Calculated properties

Task: estimate the MACE-MPA-0 (machine-learned potential) result for In1 S1 [Pnnm, #58].
Answer: unit cell volume 199.4 Å³ and number of formula units Z 4

Task: estimate the DFT (r2SCAN) result for TiMnPdAl [F-43m].
Answer: unit-cell volume (16 atoms) 236.3 Å³

Q: What does DFT (r2SCAN) give for Al3 Co1 O6 [R3, #146]?
A: The unit cell volume (hexagonal axes) is 255.3 Å³ and the number of formula units Z is 3.

Q: What does Tersoff (force field) give for C1 Si3 [P3m1, #156]?
A: The unit-cell volume (Z = 3) is 173.5 Å³.

Task: estimate the PET-OMat-S (machine-learned potential) result for Hg1 Mg1 S2 [P4/mmm, #123].
Answer: cell volume V 80.05 Å³, number of formula units Z 1 and volume per atom 20.01 Å³

Q: What does DFT (r2SCAN) give for Ir1 Mo1 Ni1 W1 [Fmmm, #69]?
A: The unit cell volume is 447.7 Å³ and the number of formula units Z is 8.

Q: What does DFT-PBEsol give for Ni1 V3 Zr2 [R-3m, #166]?
A: The unit cell volume (hexagonal axes) is 278.0 Å³ and the number of atoms in the cell is 18.

Task: estimate the DFT (r2SCAN) result for Ca6Ag16P [Im-3m].
Answer: unit cell volume (Z = 2) 985.8 Å³

Task: estimate the hybrid DFT (HSE06) result for CsAgTe [P63/mmc].
Answer: cell volume (6 atoms) 229.8 Å³

Task: estimate the PET-MAD-S 1.6 (machine-learned potential) result for beta-Sn [I4_1/amd, #141].
Answer: cell volume V 110.3 Å³ and number of atoms in the cell 4

Q: What does DFT-PBEsol give for Hf1 O4 Sn1 [Pmn2_1, #31]?
A: The unit cell volume is 147.4 Å³ and the number of formula units Z is 2.

Q: What does DFT-PBE give for Al4 Cu2 Ni3 Pt1 [P3m1, #156]?
A: The unit-cell volume (Z = 1) is 142.2 Å³ and the volume per atom is 14.22 Å³.